copper(I) phosphide (space group P63/mmc, No. 194) / DFT (LDA) / unit cell volume (Z = 2) 95.47 Å³ / volume per atom 11.93 Å³
Cu2CdGeS2Te2 (space group Fmm2) / PET-OMat-S (machine-learned potential) / volume of the unit cell (Z = 4) 787.7 Å³